Formula, Space group, Functional, Result
CsCl-type RuHf, -, SCAN, unit cell volume (Z = 1) 32.83 Å³
UWN4, P4/mmm, HSEsol, unit cell volume (6 atoms) 63.09 Å³
CdCa2N2, No. 139, vdW-DF-C09, unit cell volume 168.0 Å³; number of formula units Z 2
TiHf2Se6, No. 148, r2SCAN+D3(BJ), unit cell volume (hexagonal axes) 651.2 Å³; number of atoms in the cell 27
CuGePSe, R3m, HSE12s, "unit cell volume (hexagonal axes, 12 atoms) 245.4 Å³; volume per atom 20.45 Å³"
CdO, No. 140, MACE-MPA-0 (machine-learned potential), unit cell volume (Z = 8) 286.3 Å³; volume per atom 17.89 Å³
Pd2ZrSi3, No. 139, SevenNet-l3i5 (machine-learned potential), unit cell volume 397.7 Å³; number of formula units Z 4
Fe4LaCaGe4, No. 123, GGA-PBEsol, unit cell volume (Z = 1) 163.6 Å³
Cr2Ba2TlF11, No. 139, r2SCAN+U, unit cell volume 534.4 Å³; number of atoms in the cell 32; volume per atom 16.70 Å³
ordered Ge0.5Si2.5N4, No. 216, r²SCAN, unit cell volume 475.9 Å³; number of atoms in the cell 56
Ge5SnN8, No. 82, GGA-PBEsol, unit cell volume 332.1 Å³; number of formula units Z 2; volume per atom 11.86 Å³
ordered Mg0.5Zn0.5O, No. 156, GGA-PBE, unit cell volume 98.28 Å³; number of atoms in the cell 8; volume per atom 12.28 Å³
Ga2B, P2/m, r²SCAN, unit cell volume 566.6 Å³; number of formula units Z 12
InAl5P4As2, No. 8, GGA-PBEsol, unit cell volume (Z = 2) 528.2 Å³
ordered ScSi0.75Ge0.25, No. 8, PET-OMAD-S (machine-learned potential), unit cell volume (16 atoms) 285.6 Å³
Ca2HFBr2, No. 115, r2SCANh, unit cell volume 122.6 Å³; number of formula units Z 1